When AuCuBa2N (space group P21/m) is calculated with r²SCAN+rVV10, the unit cell volume is 250.9 Å³, the number of atoms in the cell is 10 and the volume per atom is 25.09 Å³.
When ScYGe2 (space group Amm2) is calculated with DFT-HSE06, the unit cell volume (Z = 2) is 167.2 Å³.
We ran r²SCAN0 on CuCsS6 (space group P-1) and found that its unit cell volume is 837.4 Å³, its number of atoms in the cell is 32 and its volume per atom is 26.17 Å³.
We ran r²SCAN+rVV10 on CsPCl6 (space group R-3m) and found that its unit cell volume (hexagonal axes, Z = 3) is 650.9 Å³ and its volume per atom is 27.12 Å³.
When LiOH (space group P4/nmm) is calculated with DFT-r2SCAN, the unit cell volume (Z = 2) is 53.04 Å³.
When Ca4Ni5As5 (space group Cmcm) is calculated with DFT-PBE, the unit cell volume is 1026 Å³, the number of atoms in the cell is 56 and the volume per atom is 18.32 Å³.
When TiO2 (space group P42/nmc) is calculated with MACE-MPA-0 (machine-learned potential), the unit cell volume is 62.84 Å³, the number of atoms in the cell is 6 and the volume per atom is 10.47 Å³.
When Li3Te2 (space group P-3m1) is calculated with r²SCAN+D4, the unit cell volume is 116.9 Å³ and the number of formula units Z is 1.
When CoNbSi (space group P-62m) is calculated with DFT-PBEsol, the unit cell volume (9 atoms) is 117.9 Å³.
When Pt3Zn3Ga (space group R-3m) is calculated with DFT-r2SCAN, the unit cell volume (hexagonal axes, 21 atoms) is 328.4 Å³.
When Co3Ta3B2P (space group P-6) is calculated with DFT-r2SCAN, the unit cell volume is 103.2 Å³ and the number of atoms in the cell is 9.
We ran r²SCAN+rVV10 on Al3AsS3 (space group Cm) and found that its unit cell volume (14 atoms) is 309.7 Å³ and its volume per atom is 22.12 Å³.
When SrCaSn2O6 (space group P4/mmm) is calculated with DFT-r2SCAN, the unit cell volume is 131.7 Å³, the number of formula units Z is 1 and the volume per atom is 13.17 Å³.
When NiCoIr2 (space group C2/m) is calculated with N12, the unit cell volume is 99.79 Å³, the number of formula units Z is 2 and the volume per atom is 12.47 Å³.
We ran DFT-r2SCAN on NbMoZn4 (space group F-43m) and found that its unit cell volume (Z = 4) is 340.1 Å³.
When Cs2KP (space group P63/mmc) is calculated with r²SCAN+rVV10, the unit cell volume (Z = 2) is 324.2 Å³.
We ran r²SCAN+rVV10 on MnLiTl2H6 (space group P-3m1) and found that its unit cell volume (10 atoms) is 123.7 Å³.
When Cu2MgGeSe4 (space group Pmn21) is calculated with r²SCAN+rVV10, the unit cell volume (16 atoms) is 357.4 Å³ and the volume per atom is 22.34 Å³.
We ran r²SCAN+U+rVV10 on Mn8SrBa15I48 (space group P1) and found that its unit cell volume is 2862 Å³ and its number of formula units Z is 1.
When LaZrSi (space group I4/mmm) is calculated with r²SCAN+rVV10, the unit cell volume is 303.2 Å³, the number of formula units Z is 4 and the volume per atom is 25.27 Å³.
We ran DFT-HSE06 on Sc3Sb2 (space group R-3m) and found that its unit cell volume (hexagonal axes, Z = 6) is 772.2 Å³.
When TaHfNbC3 (space group Imm2) is calculated with AM05, the unit cell volume is 136.4 Å³ and the number of atoms in the cell is 12.
When IrTe8I5 (space group P-1) is calculated with r²SCAN+rVV10, the unit cell volume (28 atoms) is 1005 Å³.
When Bi4SnCa4 (space group P3m1) is calculated with DFT-r2SCAN, the unit cell volume is 2470 Å³ and the number of atoms in the cell is 72.
We ran DFT-PBEsol on NbScO4 (space group P-4m2) and found that its unit cell volume (6 atoms) is 62.18 Å³.
We ran r²SCAN0 on Al6Ca5O14 (space group Cmc21) and found that its unit cell volume (Z = 4) is 1255 Å³.
We ran r²SCAN+U on Mn2CaF6 (space group Ccce) and found that its unit cell volume (Z = 4) is 448.6 Å³.
We ran DFT-r2SCAN on Al7Ca2 (space group C2/m) and found that its unit cell volume (Z = 2) is 364.5 Å³.
When Fe4MgO5 (space group C2/m) is calculated with r²SCAN+U, the unit cell volume (Z = 2) is 201.6 Å³.
When NbRb2F6 (space group P-3m1) is calculated with DFT-r2SCAN, the unit cell volume (9 atoms) is 151.1 Å³.
We ran DFT-HSE06 on ilmenite-type TiZnO3 and found that its unit cell volume (hexagonal axes, 30 atoms) is 309.3 Å³.
When TiPtGeSi (space group Pmn21) is calculated with MACE-MPA-0 (machine-learned potential), the unit cell volume is 129.8 Å³ and the number of formula units Z is 2.